Calculated properties

1. Ga6PAs5 (P3m1, trigonal): PET-OMAD-S (machine-learned potential) cell volume V 267.1 Å³, number of formula units Z 1
2. BaSrI4 (P2/m, monoclinic): HSEsol cell volume V 297.5 Å³, number of atoms in the cell 6, volume per atom 49.59 Å³
3. Mo6PbS8 Chevrel phase: GGA-PBE cell volume V (hexagonal axes) 862.2 Å³, number of atoms in the cell 45
4. Rh5Ni4 (C2/m, monoclinic): PET-OMat-S (machine-learned potential) cell volume V (18 atoms) 228.7 Å³, volume per atom 12.71 Å³